| compound | symmetry | case | functional | remark | result |
|---|---|---|---|---|---|
| β-Nb2C | - | (20-21) face | r2SCAN | - | electron work function 3.35 eV |
| CuAlTe2 (103) [I-42d] covered by HoS (100) [Fm-3m], lattice match 2 | - | - | r2SCAN+rVV10 | this method failed a lab check: work of separation | work per unit area to separate the interface into two free surfaces 0.918 J/m2 |
| KNa4SbO5 | No. 12 | - | r2SCAN | - | hole band mass in a direction inclined at 2° to [001] 1.8 m₀; hole mass 2° off the bc-plane normal 11 m₀ |
| HgInBr | No. 216 | - | r2SCAN | - | hole effective mass (harmonic mean over directions) 0.194 m₀ |
| TaAs (001) [I41md] covered by WB (001) [I41/amd] | - | - | r2SCAN+rVV10 | - | minimum atom–atom distance between film and substrate 2.18 angstrom; contact potential difference V_CPD 0.289 eV |
| AgGaO(SeO4) | No. 15 | - | r2SCAN | - | Vzz(Ag) -6.22 ×10²¹ V/m²; asymmetry parameter of the electric field gradient at Ag 0.90; Vzz(Ga) -21.2 ×10²¹ V/m²; asymmetry parameter of the electric field gradient at Ga 0.18; unsigned quadrupole coupling constant (QCC) of Ga 87.6 MHz; highest zero-field quadrupole resonance frequency of the Ga nuclei 44.0 MHz |
| FrFe2Te3 | No. 63 | - | r2SCAN+rVV10 | - | energy above the ground-state hull 0.0 meV per atom; D_calc 5.94 g/cm^3; formation energy per atom including spin-orbit coupling -0.494 eV per atom |
| junction between In0.5625Al0.4375P0.625Sb0.375 and InP, (001) orientation, at the in-plane lattice constant of InP | - | - | HSE06 with spin–orbit coupling | - | conduction-band offset (second layer minus the first layer) -0.533 eV; valence-band offset (first layer minus the second layer) 0.533 eV; calculated band gap Eg of the first layer 1.384 eV; calculated band gap Eg of the second layer 1.384 eV |
| CsLiHgS2 | Cmme | at 300 K | r2SCAN+rVV10 | - | κph 1.2 W/(m·K); lattice contribution to thermal conductivity in the isotopically pure limit 1.2 W/(m·K); lattice thermal conductivity κL for 100 nm grains 1.0 W/(m·K); lattice thermal diffusivity (D_lat) 0.85 mm²/s; CV per unit volume 1.42 MJ/(m³ K); heat-capacity-weighted phonon–phonon linewidth in per cent of frequency 3.5 |
| CoNi4Ga5 | No. 123 | - | r2SCAN | - | absorption cross section per particle volume (C_abs/V) for a small sphere immersed in water, 400 to 700 nm 21 μm²/μm³; absorption cross section per particle volume (C_abs/V) for a small sphere immersed in water, 700 to 1350 nm 9.4 μm²/μm³ |
| Cu2FeGeSe4 | I-42m | (101) surface, ending in half a plane of Ge over Se | r2SCAN | - | calculated Eg,surf 0.31 eV |
| zinc-blende AlAs | F-43m | Be on Al's site next to a vacancy of As | r2SCAN | the host may rearrange around Be_Al–v_As(-2) | binding energy ((Be(Al)–V(As))^{2-} from Be(Al)^{-} + V(As)^{-}, positive = bound) -0.14 eV |